{"formula": "SrSbP", "sg": "P4/nmm, no. 129", "xc": "PET-MAD-S 1.6 (machine-learned potential)", "unit cell volume (6 atoms) [Å³]": 173.6}